1. trigonal selenium [P3121], substitutional S atom (S_Se), at the allowed chemical potentials that minimize its formation energy: r²SCAN+rVV10 with HSE06 band edges midgap formation energy 0.14 eV